Computed values

rhombohedral OsInMg2O6 [R3, rhombohedral] / r2SCAN meta-GGA / net spin moment: 0.00 μB per atom
hexagonal SnCoCeH2 [P63/mmc, hexagonal] / r2SCAN meta-GGA / electronic density of states N(E_F) with SO coupling: 0.74 per eV per atom
tetragonal CuZr2Sb3 [P-4m2, tetragonal] / r2SCAN meta-GGA / G: 47.8 GPa / Young's modulus of elasticity: 123 GPa / Poisson's ratio: 0.29 / ρ_calc: 7.63 g cm⁻³ / modulus of hydrostatic compression: 97.7 GPa / universal elastic anisotropy index: 0.59
LiHfSnS4 [Imma] / r2SCAN meta-GGA / electronic density of states N(E_F) with SO coupling: 0.25 per eV per atom